Simulation summary

Formula, Symmetry, Theory, Remark, Result
Cu3FeMg2, R-3m, EAM (force field), not the ground state, unit-cell volume (hexagonal axes) 274.6 Å³; number of atoms in the cell 18
SbTaAs2I2, P-6m2, PBE+D3(BJ), -, unit cell volume (6 atoms) 168.4 Å³
Al4Ga3Sr, P4/mmm, vdW-DF-cx, -, unit-cell volume 163.7 Å³; number of atoms in the cell 8
Cs3F8Hf, I-42m, DFT (r2SCAN), -, unit-cell volume (24 atoms) 481.0 Å³; volume per atom 20.04 Å³
magnesium metasilicate (MgSiO3), Cm, DFT-PBEsol, doubtful, conventional cell volume 198.1 Å³; number of formula units Z 4
Cd2OS, Pnma, DFT-PBEsol, -, unit cell volume (Z = 4) 297.1 Å³
Bi2CaRh, Cmcm, r2SCAN+rVV10, -, volume of the unit cell (Z = 4) 394.6 Å³
Br5ClRb2Ta, I4mm, r2SCAN+rVV10, -, volume of the conventional unit cell 566.3 Å³; number of atoms in the cell 18